First-principles data

* Ca6CuAu2Bi3 [Immm]: PBEsol+D3(BJ) volume of the conventional unit cell 590.4 Å³, number of formula units Z 2
* BaInP [I41md]: optB86b-vdW cell volume 359.4 Å³, number of formula units Z 4, volume per atom 29.95 Å³
* half-Heusler HfRuSb: r²SCAN cell volume (12 atoms) 248.0 Å³
* PbSn₂GeS₄ [Pmc2₁, no. 26]: r²SCAN unit-cell volume 403.2 Å³, number of atoms in the cell 16
* Li₃Cl₂Br [P6̄m2, no. 187]: revPBE+D3(BJ) unit cell volume 104.0 Å³, number of atoms in the cell 6
* Au2InBi3 [Amm2]: r²SCAN unit cell volume 315.8 Å³, number of atoms in the cell 12
* CdCo₂P₂ [I4/mmm, no. 139]: r²SCAN+SOC unit cell volume (10 atoms) 131.9 Å³
* Ag₁₄ZnAl [Amm2, no. 38]: r²SCAN unit-cell volume (32 atoms) 542.7 Å³
* WSCl₄ [P1̄, no. 2]: LDA cell volume 271.7 Å³, number of formula units Z 2
* MoWCoNi2Si4 [C2]: BEEF-vdW unit cell volume 513.2 Å³, number of atoms in the cell 36
* AgPdAl₂ [Fm3̄m, no. 225]: EAM (force field) conventional cell volume 271.4 Å³, number of atoms in the cell 16
* Ru₂VO₆ [P2₁, no. 4]: r²SCAN+U cell volume V 183.8 Å³, number of atoms in the cell 18
* stannite Cu₂CdGeTe₄: r²SCAN conventional cell volume (Z = 2) 458.6 Å³
* AgAu₃Sb₄Te₄ [Cm, no. 8]: GGA-PBEsol conventional cell volume 626.7 Å³, number of formula units Z 2
* SrY2O4 [Fd-3m]: GGA-PBEsol conventional cell volume 915.1 Å³, number of atoms in the cell 56, volume per atom 16.34 Å³
* SrMgZn2H7F [Amm2]: r²SCAN conventional cell volume 265.9 Å³, number of atoms in the cell 24